First-principles data

hexagonal Mo-Ni compound MoNi5 (P-62m) was studied in r2SCAN, where its absorption of a small sphere in water (400 to 700 nm) equals 8.4 μm²/μm³ and its absorption of a small sphere in water (700 to 1350 nm) equals 3.5 μm²/μm³. Within r2SCAN, tetragonal Hf-Ni-Sn compound Hf4Ni15Sn (P4/mmm) is found to have an absorption of a small sphere in water (400 to 700 nm) of 10 μm²/μm³ and an absorption of a small sphere in water (700 to 1350 nm) of 2.2 μm²/μm³. Fe2C (Pnnm) was studied in r2SCAN, where its absorption of a small sphere in water (400 to 700 nm) equals 13 μm²/μm³ and its absorption of a small sphere in water (700 to 1350 nm) equals 5.1 μm²/μm³. Within r2SCAN, tetragonal Mg-Zr-Cu compound MgZrCu (I4mm) is found to have an absorption of a small sphere in water (400 to 700 nm) of 17 μm²/μm³ and an absorption of a small sphere in water (700 to 1350 nm) of 7.6 μm²/μm³.